Calculated properties

We ran DFT (PBEsol) on a sheet of SnGeTe2 (two layers, turned 180°, Sn over a deeper Te) (remark: doubtful) and found that its E_vac − EF is 4.8 eV. When the (331) surface of cubic strontium ferromolybdate (Sr₂FeMoO₆) [Fm3̄m] (top layer 2 O (out of SrO₃), then SrO (out of SrO₃) and Mo) is calculated with DFT (r2SCAN), the E_vac − EF is 3.9 eV.